DFT results

1. Fe₂Ni₅Ga (P4/mmm, tetragonal): r2SCAN, harmonic ratio of the lowest phonon gap's upper edge to its lower (1 if there is no gap) by r2SCAN 1, zero-point energy by r2SCAN 36.7 meV per atom, vibrational entropy at 298 K by r2SCAN 227.2 J/(mol K)
2. a-Ag–Ge–Te–Se (7 at.% Ag, 26 at.% Ge, 43 at.% Te and 24 at.% Se): r2SCAN+rVV10 (remark: a learned potential made the glass) vibrational entropy at 300 K 5.46 k_B per atom, zero-point energy 21.8 meV/atom
3. Ag₇Au₃Sb (P3m1, trigonal): r2SCAN energy above hull 117 meV/atom, cohesive energy 2.93 eV/atom, states at Fermi level 0.29 per eV per atom, unenhanced Sommerfeld coefficient 7.5 mJ/(mol K²), density 11.65 g/cm³, formation energy with spin-orbit coupling 0.060 eV/atom
4. SrHgO₂ (R3̄m, rhombohedral): r2SCAN vibrational entropy (50 K) 20.0 J/(mol K), vibrational entropy (100 K) 48.0 J/(mol K), vibrational entropy (200 K) 92.4 J/(mol K), vibrational entropy (298 K) 124.4 J/(mol K), vibrational entropy (600 K) 188.0 J/(mol K), vibrational entropy (1000 K) 237.6 J/(mol K)
5. Cu₂PtNi (Pmmm, orthorhombic): PET-OMAD-S (machine-learned potential) lowest optical phonon at the zone centre (negative if imaginary) 103.2 cm⁻¹, mean linear thermal expansion coefficient at 300 K 12.65 10⁻⁶/K, mean Grüneisen parameter at 300 K 2.237, heat capacity at constant pressure at 300 K 96.64 J/(mol K), entropy at 298.15 K 133.52 J/(mol K)
6. Cu₄NiSe₄ (I4̄2m, tetragonal): r2SCAN energy above hull 48 meV/atom, cohesive energy 3.56 eV/atom, states at Fermi level 0.59 per eV per atom, unenhanced Sommerfeld coefficient 12.51 mJ/(mol K²), density 6.20 g/cm³
7. Pt₂GaCrO₈ (Cmmm, orthorhombic): r2SCAN isochoric heat capacity (50 K) 20 J/(mol K), isochoric heat capacity (100 K) 72 J/(mol K), isochoric heat capacity (200 K) 160 J/(mol K), isochoric heat capacity (298 K) 212 J/(mol K), isochoric heat capacity (600 K) 271 J/(mol K), isochoric heat capacity (1000 K) 289 J/(mol K)
8. CoNi (C2, monoclinic): r2SCAN energy above hull 34 meV/atom, cohesive energy 4.68 eV/atom, states at Fermi level 0.92 per eV per atom, unenhanced Sommerfeld coefficient 4.32 mJ/(mol K²), density 9.22 g/cm³
9. ZrGe₂ (zirconium digermanide) (Cmcm, orthorhombic): ab initio molecular dynamics (r2SCAN, at a learned potential's melting point) heat of fusion by ab initio dynamics 108.3 kJ/mol, change of volume on melting 11.7 %, volume of the crystal at the calculated melting point, by ab initio dynamics 19.48 Å³ per atom, density of the melt at the calculated melting point, by ab initio dynamics 6.02 g/cm³, mean diffusion coefficient of the melt's atoms at the calculated melting point, by ab initio dynamics 3.3 10⁻⁵ cm²/s, density of states at the Fermi level of the melt at the calculated melting point, by ab initio dynamics 0.58 per eV and atom
10. NaPd3H2 (Cmmm): r2SCAN energy above hull 17 meV/atom, cohesive energy 3.20 eV/atom, states at Fermi level 0.24 per eV per atom, unenhanced Sommerfeld coefficient 3.36 mJ/(mol K²), density 8.36 g/cm³
11. antiperovskite Ca₃SnO: r2SCAN lowest optical phonon at the zone centre (negative if imaginary) 119.6 cm⁻¹, mean linear thermal expansion coefficient at 300 K 13.92 10⁻⁶/K, mean Grüneisen parameter at 300 K 1.494, heat capacity at constant pressure at 300 K 116.75 J/(mol K), entropy at 298.15 K 152.10 J/(mol K)
12. ScCoC₂ (P4/nmm, tetragonal): PBEsol+DMFT electronic heat capacity coefficient γ 1.592 mJ/(mol K²)